Calculated properties

When silver hexachlororhenate(IV) in #225 is calculated with SCAN, the unit cell volume (Z = 4) is 827.3 Å³.
When Nb4W3Mo2 in #164 is calculated with r2SCAN meta-GGA, the unit cell volume is 149.8 Å³, the number of atoms in the cell is 9 and the volume per atom is 16.64 Å³.